Simulation summary

compound	space group	theory	density [g/cm³]	cohesive energy [eV/atom]	states at Fermi level [per eV per atom]
Fe2AsSe3	#12	r²SCAN+rVV10	7.20	3.79	0.06